{"compound": "oxygen difluoride", "space_group": "#62", "system": "pressure: 8 GPa", "method": "r2SCAN+D3(BJ)", "remark": "doubtful", "longest O bond length in the first coordination shell [Å]": 1.413}
{"compound": "SiGe5O12", "space_group": "#8", "system": "pressure: 6 GPa", "method": "r2SCAN", "longest O bond length in the first coordination shell [Å]": 1.766, "relative volume variation [%]": -12.06}
{"compound": "CN6O", "space_group": "#62", "method": "r2SCAN+D3(BJ)", "longest O bond length in the first coordination shell [Å]": 1.217}